Ga$_6$As$_5$Sb (Pm) | GFN1-xTB (tight binding) | volume of the conventional unit cell (Z = 1) 298.7 Å³